Calculated properties

r2SCAN+U gives CoPO4 (cobalt(III) phosphate) [Cc] a volume of the unit cell (Z = 4) of 371.5 Å³ and a volume per atom of 15.48 Å³.

r2SCAN+rVV10 gives Ac1 Br7 Sn2 [Pmn21] a volume of the unit cell (Z = 2) of 656.8 Å³ and a volume per atom of 32.84 Å³.

r2SCAN+rVV10 gives Au2 Ba3 Sb2 [C2/m] a volume of the unit cell of 474.5 Å³, a number of atoms in the cell of 14 and a volume per atom of 33.89 Å³.

GGA-PBE predicts that HgCdSeTe [R3m] has a volume of the unit cell (hexagonal axes, 12 atoms) of 397.7 Å³.

r2SCAN meta-GGA gives Ni1 Rh2 Sn1 [Fm-3m] a volume of the unit cell of 231.4 Å³ and a number of atoms in the cell of 16.

DFT-LDA predicts that HgTl2Cl2 [I4/mmm] has a volume of the unit cell (10 atoms) of 318.9 Å³ and a volume per atom of 31.89 Å³.

GGA-PBEsol gives HfRh2Pt [P4/mmm] a volume of the unit cell of 60.21 Å³, a number of formula units Z of 1 and a volume per atom of 15.05 Å³.

GFN1-xTB (tight binding) gives In2AsP [P4/mmm] a volume of the unit cell of 78.29 Å³ and a number of formula units Z of 1.